First-principles data

SiC₃O₈ in C2
functional: SevenNet-l3i5+D3(BJ) (machine-learned potential)
unit cell volume (Z = 2): 212.5 Å³
volume per atom: 8.856 Å³

Ba₂ZnO₂Cl₂ in C2/m
functional: r2SCAN
unit cell volume (14 atoms): 325.4 Å³
volume per atom: 23.24 Å³

Sn4S5Se3 in Pm
functional: rVV10
unit cell volume: 299.1 Å³
number of atoms in the cell: 12

Na2ScO6Cl in R-3
functional: SOGGA
unit cell volume (hexagonal axes, 30 atoms): 300.3 Å³

V₂MoO₈ in Cmm2
functional: LDA
unit cell volume: 270.3 Å³
number of atoms in the cell: 22
volume per atom: 12.28 Å³

TaWC₂ in P6̄m2
functional: r2SCAN
unit cell volume (4 atoms): 43.72 Å³
volume per atom: 10.93 Å³

Tl₃InBrCl₃ in R3m
functional: r2SCAN+rVV10
unit cell volume (hexagonal axes): 674.6 Å³
number of atoms in the cell: 24

Ga₂AlB₃N₂Sb₄ in Cm
functional: r2SCAN
unit cell volume (24 atoms): 427.5 Å³
volume per atom: 17.81 Å³

In₂SnS in I4̄2d
functional: HSE06+D3
unit cell volume: 474.1 Å³
number of formula units Z: 4

Er₃Pt₂ in P3̄m1
functional: r2SCAN
unit cell volume (5 atoms): 117.8 Å³

NaPtCrO₄ in P2₁/m
functional: r2SCAN+U
unit cell volume (Z = 2): 175.3 Å³
volume per atom: 12.52 Å³

SrPbO2 in P21/m
functional: r2SCAN
unit cell volume (Z = 2): 164.6 Å³

Mg2SeS in R-3m
functional: r2SCAN+rVV10
unit cell volume (hexagonal axes): 226.3 Å³
number of formula units Z: 3

Ca₂PbSnTe₄ in P4/mmm
functional: HSE06
unit cell volume (8 atoms): 264.4 Å³
volume per atom: 33.05 Å³

Mg₅Pt in Cmcm
functional: r2SCAN
unit cell volume (Z = 4): 505.7 Å³

WTeO₆ in R3̄
functional: r2SCAN+U+rVV10
unit cell volume (hexagonal axes, Z = 3): 284.4 Å³

CuSnO₂ in P4mm
functional: PBE+D3(BJ)
unit cell volume (4 atoms): 60.21 Å³

TiO2 in P63/mmc
functional: PBEsol
unit cell volume (Z = 4): 288.5 Å³
volume per atom: 24.04 Å³

NbVSi in P3m1
functional: r2SCAN
unit cell volume (Z = 1): 48.01 Å³

CsCl-type RhMg in Pm-3m
functional: PBEsol
unit cell volume: 29.52 Å³
number of atoms in the cell: 2
volume per atom: 14.76 Å³

titanium orthosilicate (TiSiO₄) in I4̄m2
functional: PET-OMAD-S (machine-learned potential)
unit cell volume (12 atoms): 246.7 Å³

Ru₂N in R3̄m
functional: r2SCAN
unit cell volume (hexagonal axes): 99.27 Å³
number of atoms in the cell: 9

HfNi2Cu in I4/mmm
functional: PBEsol
unit cell volume: 102.9 Å³
number of atoms in the cell: 8

V₃Ge in P4/mmm
functional: optPBE-vdW
unit cell volume (Z = 1): 54.40 Å³

Sc4PSeS2 in P2/m
functional: r2SCAN
unit cell volume (8 atoms): 149.9 Å³

Na₂WS₄ in Fd3̄m
functional: PBE
unit cell volume (56 atoms): 1409 Å³

RbAg₂NbS₄ in P1̄
functional: r2SCAN
unit cell volume: 429.8 Å³
number of formula units Z: 2

cobalt monosilicide (CoSi) in Fm3̄m
functional: PBE
unit cell volume (Z = 4): 101.0 Å³

Cs₂NiTe₂S in P1̄
functional: r2SCAN+rVV10
unit cell volume: 409.9 Å³
number of formula units Z: 2
volume per atom: 34.16 Å³

PbGaNbO₆ in P312
functional: r2SCAN+rVV10
unit cell volume: 105.1 Å³
number of atoms in the cell: 9

YAlF₆ in Fm3̄m
functional: r2SCAN+D3(BJ)
unit cell volume: 500.1 Å³
number of atoms in the cell: 32

Y₃C in R3̄m
functional: r2SCAN
unit cell volume (hexagonal axes): 309.1 Å³
number of atoms in the cell: 12
volume per atom: 25.76 Å³